Task: estimate the r2SCAN result for CoPt3Pd4 in C2/m.
Answer: conventional cell volume 235.4 Å³, number of atoms in the cell 16 and volume per atom 14.71 Å³

Q: What does LDA give for Ge2Te in Cmcm?
A: The cell volume V (12 atoms) is 315.9 Å³.

Task: estimate the r2SCAN result for MgZn2As2 in P-3m1.
Answer: unit-cell volume 95.05 Å³, number of atoms in the cell 5 and volume per atom 19.01 Å³

Task: estimate the RPBE result for MgCd2S2Se in P3m1.
Answer: volume of the conventional unit cell (6 atoms) 163.9 Å³

Q: What does PBEsol give for HfSn2SiO8 in Cmm2?
A: The volume of the conventional unit cell is 265.9 Å³ and the number of formula units Z is 2.

Task: estimate the PBEsol result for Ra4TeSeF4 in Cmmm.
Answer: conventional cell volume 538.4 Å³, number of formula units Z 2 and volume per atom 26.92 Å³

Task: estimate the SevenNet-0 (machine-learned potential) result for In2GaBN4 in Pm.
Answer: unit cell volume (Z = 1) 96.76 Å³

Q: What does r2SCAN give for Ta3TiSi8 in C222?
A: The volume of the unit cell is 343.9 Å³, the number of atoms in the cell is 24 and the volume per atom is 14.33 Å³.

Task: estimate the r2SCAN result for Nb3B2 in P4/mbm.
Answer: cell volume 127.0 Å³, number of atoms in the cell 10 and volume per atom 12.70 Å³

Q: What does PET-OMat-S (machine-learned potential) give for VAl2 in I4/mmm (remark: not the ground state)?
A: The unit cell volume is 89.14 Å³ and the number of atoms in the cell is 6.

Task: estimate the HISS result for Ca3Ag2Zn2P4 in P-3m1.
Answer: unit cell volume 224.0 Å³, number of formula units Z 1 and volume per atom 20.36 Å³

Task: estimate the SevenNet-0+D3(BJ) (machine-learned potential) result for ordered Sb2Se1.5Te1.5 in Pm.
Answer: conventional cell volume (10 atoms) 287.4 Å³ and volume per atom 28.74 Å³

Task: estimate the PBEsol result for TiW2 in I4/mmm.
Answer: unit cell volume 93.58 Å³, number of atoms in the cell 6 and volume per atom 15.60 Å³

Q: What does r2SCAN+U give for Tl3PuCl6 in P21/c?
A: The unit cell volume (20 atoms) is 659.4 Å³.

Q: What does r2SCAN give for Cs2LiBiCl6 in Fm-3m?
A: The volume of the unit cell is 1188 Å³ and the number of atoms in the cell is 40.

Q: What does r2SCANh give for wurtz-stannite Ag2CdGeS4?
A: The unit cell volume is 367.5 Å³ and the number of formula units Z is 2.

Q: What does PBE give for B2 ruthenium aluminide in Pm-3m?
A: The volume of the conventional unit cell is 27.28 Å³ and the number of atoms in the cell is 2.

Task: estimate the PBEsol result for RuCoAl2 in Fm-3m.
Answer: unit-cell volume (16 atoms) 196.4 Å³ and volume per atom 12.28 Å³

Task: estimate the r2SCAN result for Ca4MnSi3 in I4/mcm.
Answer: unit-cell volume (Z = 4) 782.4 Å³

Q: What does r2SCAN+U give for CsZnFeF6 in Imma?
A: The cell volume (Z = 4) is 567.7 Å³.

Q: What does r2SCAN give for RbPbH2 in C2?
A: The cell volume (16 atoms) is 484.0 Å³.

Task: estimate the MACE-MPA-0 (machine-learned potential) result for In5N3Sb2 in R3m.
Answer: conventional cell volume (hexagonal axes) 652.6 Å³ and number of formula units Z 3

Task: estimate the WC result for zinc blende ZnSe.
Answer: cell volume V (Z = 4) 183.5 Å³

Task: estimate the r2SCAN+rVV10 result for Li2BrCl in I-42d.
Answer: volume of the conventional unit cell 354.7 Å³, number of formula units Z 4 and volume per atom 22.17 Å³

Q: What does r2SCAN give for Lu(CO3)(OH) in P212121?
A: The unit cell volume is 277.8 Å³ and the number of formula units Z is 4.

Task: estimate the PBEsol result for TaNbWSi6 in P2.
Answer: cell volume V (Z = 1) 125.8 Å³ and volume per atom 13.98 Å³

Task: estimate the r2SCAN result for Cu2O in Pn-3m.
Answer: cell volume 76.68 Å³ and number of formula units Z 2

Q: What does r2SCAN give for Ba7EuIr2O12 in R32?
A: The volume of the unit cell (hexagonal axes, 66 atoms) is 1120 Å³.

Q: What does HISS give for HfSn2 in Cmcm?
A: The unit cell volume is 268.5 Å³ and the number of atoms in the cell is 12.

Q: What does r2SCAN give for TcNiSi2 in P4/mmm?
A: The unit cell volume is 47.84 Å³, the number of atoms in the cell is 4 and the volume per atom is 11.96 Å³.

Task: estimate the r2SCAN result for Ti4Ge3Si in P21/m.
Answer: unit cell volume 250.1 Å³ and number of formula units Z 2

Task: estimate the r2SCAN result for oP10-chromium tetraboride.
Answer: volume of the conventional unit cell 72.90 Å³, number of formula units Z 2 and volume per atom 7.290 Å³